Computed values

r²SCAN+rVV10 gives amorphous S61Sb21Si18 (remark: a learned potential made the glass; this method failed its lab check; its conductivities tend to be low) an AF thermal conductivity at 600 K of 0.171 W/(m·K). r²SCAN+rVV10 predicts that amorphous Al0.63Si0.32Ti0.05O1.685 (remark: a learned potential made the glass; this method failed its lab check; its conductivities tend to be low) has an AF thermal conductivity at 100 K of 0.480 W/(m·K), an AF thermal conductivity at 150 K of 0.722 W/(m·K), an AF thermal conductivity at 200 K of 0.901 W/(m·K), an AF thermal conductivity at 250 K of 1.03 W/(m·K), an AF thermal conductivity at 400 K of 1.26 W/(m·K) and an AF thermal conductivity at 500 K of 1.34 W/(m·K). r²SCAN+rVV10 gives amorphous Ge28Sb17Se55 (remark: a learned potential made the glass; this method failed its lab check; its conductivities tend to be low) an AF thermal conductivity at 600 K of 0.170 W/(m·K). r²SCAN+rVV10 predicts that amorphous Sb30P8Te62 (remark: a learned potential made the glass; this method failed its lab check; its conductivities tend to be low) has an AF thermal conductivity at 100 K of 0.149 W/(m·K), an AF thermal conductivity at 150 K of 0.155 W/(m·K), an AF thermal conductivity at 200 K of 0.158 W/(m·K), an AF thermal conductivity at 250 K of 0.159 W/(m·K), an AF thermal conductivity at 400 K of 0.160 W/(m·K) and an AF thermal conductivity at 500 K of 0.160 W/(m·K). r²SCAN+rVV10 predicts that amorphous Si0.54Al0.33Ca0.13O1.705 (remark: a learned potential made the glass; the cells have voids; this method failed its lab check; its conductivities tend to be low) has an AF thermal conductivity at 600 K of 1.09 W/(m·K). r²SCAN+rVV10 gives amorphous Ti45Nb40Sc10Zr5 oxide (remark: a learned potential made the glass; this method failed its lab check; its conductivities tend to be low) an AF thermal conductivity at 600 K of 1.16 W/(m·K). r²SCAN+rVV10 gives amorphous Si0.79Al0.21OxNy (N/(N+O) = 0.27) (remark: a learned potential made the glass; this method failed its lab check; its conductivities tend to be low) an AF thermal conductivity at 600 K of 1.26 W/(m·K). r²SCAN+rVV10 gives amorphous Sb29Ge21S50 (remark: a learned potential made the glass; this method failed its lab check; its conductivities tend to be low) an AF thermal conductivity at 100 K of 0.144 W/(m·K), an AF thermal conductivity at 150 K of 0.158 W/(m·K), an AF thermal conductivity at 200 K of 0.164 W/(m·K), an AF thermal conductivity at 250 K of 0.168 W/(m·K), an AF thermal conductivity at 400 K of 0.172 W/(m·K) and an AF thermal conductivity at 500 K of 0.173 W/(m·K). r²SCAN+rVV10 predicts that amorphous Si50B31Ti19 oxide (remark: a learned potential made the glass; this method failed its lab check; its conductivities tend to be low) has an AF thermal conductivity at 600 K of 0.893 W/(m·K). r²SCAN+rVV10 predicts that amorphous Al0.36Si0.34Y0.3OxNy (N/(N+O) = 0.11) (remark: a learned potential made the glass; this method failed its lab check; its conductivities tend to be low) has an AF thermal conductivity at 600 K of 1.03 W/(m·K). r²SCAN+rVV10 gives amorphous C0.53Si0.38H0.09 (mass density 2.538 g cm⁻³) (remark: a learned potential made the glass; this method failed its lab check; its conductivities tend to be low) an AF thermal conductivity at 600 K of 1.40 W/(m·K). r²SCAN+rVV10 predicts that amorphous Al0.72La0.28O1.5 (remark: a learned potential made the glass; this method failed its lab check; its conductivities tend to be low) has an AF thermal conductivity at 100 K of 0.418 W/(m·K), an AF thermal conductivity at 150 K of 0.621 W/(m·K), an AF thermal conductivity at 200 K of 0.773 W/(m·K), an AF thermal conductivity at 250 K of 0.885 W/(m·K), an AF thermal conductivity at 400 K of 1.07 W/(m·K) and an AF thermal conductivity at 500 K of 1.13 W/(m·K). r²SCAN+rVV10 predicts that amorphous Ga23Sb7Te70 (remark: a learned potential made the glass; this method failed its lab check; its conductivities tend to be low) has an AF thermal conductivity at 100 K of 0.126 W/(m·K), an AF thermal conductivity at 150 K of 0.131 W/(m·K), an AF thermal conductivity at 200 K of 0.132 W/(m·K), an AF thermal conductivity at 250 K of 0.133 W/(m·K), an AF thermal conductivity at 400 K of 0.134 W/(m·K) and an AF thermal conductivity at 500 K of 0.135 W/(m·K). r²SCAN+rVV10 predicts that amorphous Ta55Al45 oxide (remark: a learned potential made the glass; this method failed its lab check; its conductivities tend to be low) has an AF thermal conductivity at 100 K of 0.354 W/(m·K), an AF thermal conductivity at 150 K of 0.500 W/(m·K), an AF thermal conductivity at 200 K of 0.609 W/(m·K), an AF thermal conductivity at 250 K of 0.690 W/(m·K), an AF thermal conductivity at 400 K of 0.832 W/(m·K) and an AF thermal conductivity at 500 K of 0.881 W/(m·K). r²SCAN+rVV10 predicts that amorphous H0.48Si0.3C0.17N0.05 (mass density 2.214 g cm⁻³) (remark: a learned potential made the glass; this method failed its lab check; its conductivities tend to be low) has an AF thermal conductivity at 600 K of 1.09 W/(m·K). r²SCAN+rVV10 gives amorphous C0.76Si0.13H0.11 (mass density 2.265 g cm⁻³) (remark: a learned potential made the glass; this method failed its lab check; its conductivities tend to be low) an AF thermal conductivity at 100 K of 0.387 W/(m·K), an AF thermal conductivity at 150 K of 0.638 W/(m·K), an AF thermal conductivity at 200 K of 0.852 W/(m·K), an AF thermal conductivity at 250 K of 1.02 W/(m·K), an AF thermal conductivity at 400 K of 1.35 W/(m·K) and an AF thermal conductivity at 500 K of 1.47 W/(m·K). r²SCAN+rVV10 predicts that amorphous Al50Si50 oxynitride with 35% N (remark: a learned potential made the glass; this method failed its lab check; its conductivities tend to be low) has an AF thermal conductivity at 600 K of 1.56 W/(m·K). r²SCAN+rVV10 predicts that amorphous As31Ge16Se53 (remark: a learned potential made the glass; this method failed its lab check; its conductivities tend to be low) has an AF thermal conductivity at 100 K of 0.131 W/(m·K), an AF thermal conductivity at 150 K of 0.140 W/(m·K), an AF thermal conductivity at 200 K of 0.144 W/(m·K), an AF thermal conductivity at 250 K of 0.145 W/(m·K), an AF thermal conductivity at 400 K of 0.148 W/(m·K) and an AF thermal conductivity at 500 K of 0.148 W/(m·K). r²SCAN+rVV10 predicts that amorphous Nb0.57Ti0.43O2.285 (remark: a learned potential made the glass; this method failed its lab check; its conductivities tend to be low) has an AF thermal conductivity at 100 K of 0.446 W/(m·K), an AF thermal conductivity at 150 K of 0.621 W/(m·K), an AF thermal conductivity at 200 K of 0.745 W/(m·K), an AF thermal conductivity at 250 K of 0.834 W/(m·K), an AF thermal conductivity at 400 K of 0.983 W/(m·K) and an AF thermal conductivity at 500 K of 1.03 W/(m·K). r²SCAN+rVV10 predicts that amorphous Zr0.53Ta0.47O2.235 (remark: a learned potential made the glass; this method failed its lab check; its conductivities tend to be low) has an AF thermal conductivity at 100 K of 0.417 W/(m·K), an AF thermal conductivity at 150 K of 0.576 W/(m·K), an AF thermal conductivity at 200 K of 0.693 W/(m·K), an AF thermal conductivity at 250 K of 0.778 W/(m·K), an AF thermal conductivity at 400 K of 0.918 W/(m·K) and an AF thermal conductivity at 500 K of 0.962 W/(m·K).